Simulation summary

Formula; Symmetry; Functional; Remark; Result
ZrPdAs; Pmmn, #59; r²SCAN; -; "cell volume V 516.9 Å³; number of formula units Z 10"
MgGeAs₂; I-42d, #122; r²SCAN+D3(BJ); -; cell volume V (16 atoms) 388.1 Å³
CdHgZnSe3; P3m1; Stillinger-Weber (force field); -; "cell volume V 156.2 Å³; number of atoms in the cell 6"
NiRh₂Zn₃; P4/mmm, #123; optB88-vdW; -; cell volume V (6 atoms) 79.21 Å³
Rh₅Co; Cmmm, #65; SevenNet-0 (machine-learned potential); -; "cell volume V 164.2 Å³; number of atoms in the cell 12; volume per atom 13.68 Å³"
InN; -; PBEsol; -; "cell volume V 61.59 Å³; number of formula units Z 2; volume per atom 15.40 Å³"
MgY2Se4; Aem2; PBEsol; -; "cell volume V 883.0 Å³; number of atoms in the cell 28"
Li₃CuO₃; P4₂/mnm, #136; r²SCANh; -; "cell volume V 264.9 Å³; number of formula units Z 4"
Zn₄SeSPo₂; I-4, #82; PBEsol; -; "cell volume V 405.3 Å³; number of formula units Z 2; volume per atom 25.33 Å³"
YZnGa; P-6m2, #187; PBEsol; -; "cell volume V (Z = 1) 58.29 Å³; volume per atom 19.43 Å³"
CsZn₄P₂As; P4/mmm, #123; PET-MAD-S 1.6 (machine-learned potential); -; "cell volume V 176.4 Å³; number of atoms in the cell 8; volume per atom 22.05 Å³"
MnS; I-4m2; PET-OMat-S (machine-learned potential); doubtful; cell volume V (4 atoms) 90.44 Å³
Fe₄Sn₂O₉F₂; C2/m, #12; PBE+U; -; "cell volume V 461.7 Å³; number of atoms in the cell 34"
Cs₃Pt₂Sc₃S₁₀; Cm, #8; r²SCAN+rVV10; -; "cell volume V 944.6 Å³; number of atoms in the cell 36"
Zr3RuLi2; P4/mmm; PET-OMAD-S (machine-learned potential); -; "cell volume V 106.1 Å³; number of formula units Z 1"
Sr2Mg5Zn4; C2/m; r²SCAN; -; "cell volume V 550.4 Å³; number of formula units Z 2"
Dy₂CoCrO₆; P2₁/c, #14; r²SCAN; -; "cell volume V 211.2 Å³; number of formula units Z 2"
Ti₂TaAlIr₄Ru₈; Fmm2, #42; r²SCAN; -; "cell volume V 911.1 Å³; number of atoms in the cell 64"
Sr₄Ga₂SiGeN₂; Pm, #6; SOGGA11; -; "cell volume V 246.1 Å³; number of formula units Z 1"
TiMoN2; Pmm2; PET-OMat-S (machine-learned potential); -; "cell volume V 39.48 Å³; number of formula units Z 1"
Fr₂SnSeS₂; C2/m, #12; r²SCAN+rVV10; -; cell volume V (24 atoms) 918.5 Å³
CdPdO₃; Cmcm, #63; r²SCAN+rVV10; -; cell volume V (20 atoms) 219.8 Å³
cubic BaTiO₃; -; LDA; -; "cell volume V 61.25 Å³; number of atoms in the cell 5"
LaRh₂PtB; P4/mmm, #123; PET-OMat-S (machine-learned potential); -; "cell volume V 80.46 Å³; number of formula units Z 1"
LiCuF₄; I4/mcm, #140; r²SCAN+rVV10; -; "cell volume V 245.0 Å³; number of atoms in the cell 24"
KAuS; P-6m2; HSEsol; -; "cell volume V 72.57 Å³; number of atoms in the cell 3"
ZrGe₃O₈; Cm, #8; SevenNet-l3i5 (machine-learned potential); -; "cell volume V 286.8 Å³; number of formula units Z 2"
Cd₆BeS₃Te₄; R3m, #160; r²SCAN; -; "cell volume V (hexagonal axes) 1220 Å³; number of atoms in the cell 42"
Na₂Ba₃HgPo₂Te₂; R-3m, #166; r²SCAN+rVV10; -; cell volume V (hexagonal axes, 30 atoms) 1127 Å³
Mg2Co3Ni3C2; P-4m2; LDA; -; "cell volume V 102.5 Å³; number of formula units Z 1"
InGa4P3As2; R3m; HSE06; -; "cell volume V (hexagonal axes) 673.2 Å³; number of formula units Z 3"
Ba₂BiNbO₆; R-3, #148; r²SCAN; -; cell volume V (hexagonal axes, 30 atoms) 473.3 Å³